DFT results

Ba5Sr3Ca8Si8 (space group P4mm) was studied in r²SCAN+rVV10, where its volume of the unit cell equals 779.3 Å³ and its number of formula units Z equals 1.
Within r²SCAN+SOC, BaCaAg2Sn2 (space group Imm2) is found to have a cell volume V of 330.6 Å³ and a number of formula units Z of 2.
Within rev-vdW-DF2, NbOBr2 (space group P-1) is found to have a volume of the unit cell of 183.8 Å³ and a number of atoms in the cell of 8.
Within r²SCAN, Eu4Ge4O11 (space group Cmm2) is found to have a conventional cell volume of 459.0 Å³, a number of formula units Z of 2 and a volume per atom of 12.08 Å³.
Within GGA-PBEsol, YLuO3 (space group Pm-3m) is found to have a unit cell volume of 72.09 Å³ and a number of atoms in the cell of 5.
CaMn2As2O8 (space group R-3) was studied in PBE+U, where its unit cell volume (hexagonal axes) equals 471.9 Å³, its number of atoms in the cell equals 39 and its volume per atom equals 12.10 Å³.
TaNbS6 (space group Pm) was studied in rev-vdW-DF2, where its cell volume V equals 144.4 Å³ and its number of formula units Z equals 1.
Rb2Li2SnO4 (space group C2/m) was studied in PBEsol+D3(BJ), where its unit-cell volume equals 236.4 Å³ and its number of formula units Z equals 2.
Within GFN1-xTB (tight binding), B3N2As (space group Imm2) is found to have a cell volume (12 atoms) of 98.51 Å³.
Within rigid-ion Morse (force field), scandium sesquioxide (space group R-3c) is found to have a volume of the unit cell (hexagonal axes, 30 atoms) of 352.3 Å³ and a volume per atom of 11.74 Å³.
Within MACE-MPA-0 (machine-learned potential), TiSiN (space group I41md) is found to have a cell volume of 136.6 Å³ and a number of atoms in the cell of 12.
Within r²SCAN, KCrTe2 (space group R3m) is found to have a conventional cell volume (hexagonal axes) of 356.9 Å³ and a number of formula units Z of 3.
TaNbC (space group P2/m) was studied in PET-OMat-S (machine-learned potential), where its volume of the conventional unit cell (Z = 2) equals 84.77 Å³.
TlInB2O6 (space group R-3) was studied in PET-OMAD-S (machine-learned potential), where its unit cell volume (hexagonal axes, Z = 3) equals 330.0 Å³.
InAl2Sb3 (space group I-4m2) was studied in SevenNet-l3i5 (machine-learned potential), where its conventional cell volume equals 387.5 Å³ and its number of formula units Z equals 2.
Within r²SCAN, RhNbO4 (space group C2/m) is found to have a unit cell volume of 312.5 Å³ and a number of formula units Z of 4.
Within GGA-PBE, V2CrCSb (space group Cmcm) is found to have a unit cell volume of 270.6 Å³ and a number of formula units Z of 4.
Within MACE-MPA-0 (machine-learned potential), NbWMoSi6 (space group Imm2) is found to have a volume of the conventional unit cell of 249.7 Å³ and a number of formula units Z of 2.
SrNiAs (space group I41md) was studied in r²SCAN, where its unit cell volume equals 253.4 Å³ and its number of atoms in the cell equals 12.
Ag2CdSiS4 (space group I-42m) was studied in r²SCAN, where its conventional cell volume (16 atoms) equals 356.3 Å³ and its volume per atom equals 22.27 Å³.
Hg7Cu (space group Cmmm) was studied in HSE, where its unit cell volume (Z = 2) equals 365.8 Å³.
Within optB88-vdW, ZrNiGa (space group P-62m) is found to have a volume of the conventional unit cell of 141.8 Å³ and a number of atoms in the cell of 9.
Within r²SCAN, Ho2Ni2Cu (space group Immm) is found to have a volume of the unit cell of 172.3 Å³, a number of formula units Z of 2 and a volume per atom of 17.23 Å³.
PbSiAs2 (space group R3m) was studied in GGA-PBEsol, where its unit cell volume (hexagonal axes) equals 319.1 Å³, its number of formula units Z equals 3 and its volume per atom equals 26.59 Å³.
Y3Co2Ni7 (space group R-3m) was studied in r²SCAN, where its cell volume V (hexagonal axes, 36 atoms) equals 513.4 Å³.
Zn2HgS2Se (space group P3m1) was studied in Stillinger-Weber (force field), where its unit cell volume (Z = 1) equals 134.0 Å³.
Within GGA-PBEsol, HfTiSn2O8 (space group P3m1) is found to have a unit cell volume of 335.7 Å³, a number of formula units Z of 1 and a volume per atom of 27.98 Å³.
LaIr2GeP (space group P4/nmm) was studied in r²SCAN, where its cell volume (10 atoms) equals 176.5 Å³ and its volume per atom equals 17.65 Å³.
Within r²SCAN+SOC, RbLiNa2SeS (space group Imm2) is found to have a cell volume (24 atoms) of 639.7 Å³.
K3NpMo2O10 (space group P-1) was studied in r²SCAN+U, where its cell volume V (Z = 2) equals 565.8 Å³.
Ba3LaH8 (space group Pm-3m) was studied in PBE0, where its conventional cell volume (12 atoms) equals 228.5 Å³ and its volume per atom equals 19.04 Å³.
Mg2La3Zn (space group Cmmm) was studied in PET-OMat-S (machine-learned potential), where its cell volume V (Z = 2) equals 354.5 Å³ and its volume per atom equals 29.54 Å³.